Calculated properties

Crystal; Symmetry; Method; Heat capacity at 50 K and constant volume [J/(mol K)]; Heat capacity at 100 K and constant volume [J/(mol K)]; Heat capacity at 200 K and constant volume [J/(mol K)]; Heat capacity at 298 K and constant volume [J/(mol K)]; Heat capacity at 600 K and constant volume [J/(mol K)]; Heat capacity at 1000 K and constant volume [J/(mol K)]
rhombohedral Ag2Ta4O11; R-3c; DFT-r2SCAN; 83; 163; 272; 330; 393; 411